{"formula": "FeNi3", "sg": "R-3m", "xc": "r2SCAN", "Fe 3d partial density of states at the Fermi level per eV per Fe atom": 0.57, "Ni 3d partial density of states at the Fermi level per eV per Ni atom": 0.82}